Calculated properties

hafnium niobium oxide HfNb2O5 [#2] by PET-MAD, harmonic, on a structure that the potential relaxed and DFT didn't → lowest Γ-point optical phonon frequency from a machine-learned potential (negative if imaginary) 39 cm⁻¹, MLIP highest zone-center phonon frequency without the non-analytical correction 872 cm⁻¹, minimum phonon frequency over cell-doubling q-points with a machine-learned interatomic potential (negative values denote imaginary frequencies) 19 cm⁻¹, MLIP minimum phonon frequency ω_min (negative if imaginary, otherwise 0) 0 cm⁻¹, highest phonon wavenumber calculated with a machine-learning force field 974 cm⁻¹, average vibrational frequency calculated with a machine-learned force field 328 cm⁻¹
Ta2WCN2 [#38] by a learned potential, harmonic, on a structure that the potential relaxed and DFT didn't → lowest Γ-point optical phonon frequency from a machine-learned potential (negative if imaginary) 150 cm⁻¹, MLIP highest zone-center phonon frequency without the non-analytical correction 765 cm⁻¹, minimum phonon frequency over cell-doubling q-points with a machine-learned interatomic potential (negative values denote imaginary frequencies) 98 cm⁻¹, MLIP minimum phonon frequency ω_min (negative if imaginary, otherwise 0) 0 cm⁻¹, highest phonon wavenumber calculated with a machine-learning force field 777 cm⁻¹, average vibrational frequency calculated with a machine-learned force field 418 cm⁻¹
tin niobium telluride Sn2NbTe6 [#27] by PET-MAD, harmonic, on a structure that the potential relaxed and DFT didn't → lowest Γ-point optical phonon frequency from a machine-learned potential (negative if imaginary) -2 cm⁻¹, MLIP highest zone-center phonon frequency without the non-analytical correction 215 cm⁻¹, minimum phonon frequency over cell-doubling q-points with a machine-learned interatomic potential (negative values denote imaginary frequencies) -2 cm⁻¹, highest phonon wavenumber calculated with a machine-learning force field 216 cm⁻¹